First-principles data

compound & space group & theory & result \\
\hline
Ga2AlN3 & C2/m & PET-OMat-S (machine-learned potential) & volume of the unit cell (24 atoms) 223.8 Å³ \\
Bi2S2Se & R3m & PBEsol+D3(BJ) & unit-cell volume (hexagonal axes) 373.9 Å³; number of formula units Z 3 \\
cubic PbTiO$_{3}$ & Pm$\bar{3}$m & BLYP & unit cell volume 64.90 Å³; number of formula units Z 1 \\
Al$_{4}$PAs$_{3}$ & Pmm2 & SevenNet-l3i5 (machine-learned potential) & unit cell volume 181.7 Å³; number of formula units Z 1; volume per atom 22.72 Å³ \\
Ga$_{2}$O$_{3}$ & Ia$\bar{3}$ & PBEsol & conventional cell volume 801.4 Å³; number of formula units Z 16 \\
Ta$_{2}$N & Pnnm & r2SCAN & unit cell volume (Z = 2) 79.56 Å³ \\
In$_{3}$GaAs$_{3}$Sb & Amm2 & MACE-MPA-0 (machine-learned potential) & unit cell volume 475.9 Å³; number of formula units Z 2; volume per atom 29.75 Å³ \\
GaInAsBi & P3m1 & PET-OMat-S (machine-learned potential) & unit cell volume (4 atoms) 126.5 Å³ \\
CdMgS2 & R3m & HSE06 & volume of the conventional unit cell (hexagonal axes) 578.1 Å³; number of atoms in the cell 24 \\
SbN$_{2}$S$_{2}$Cl$_{5}$ & C2/m & r²SCAN+D4 & volume of the unit cell (Z = 4) 1172 Å³ \\
Ba$_{2}$ZrTiO$_{6}$ & P4mm & MACE-MPA-0+D3(BJ) (machine-learned potential) & volume of the unit cell 141.8 Å³; number of formula units Z 1 \\
Ba6Sn2F & P21/c & r2SCAN & unit cell volume (18 atoms) 782.8 Å³ \\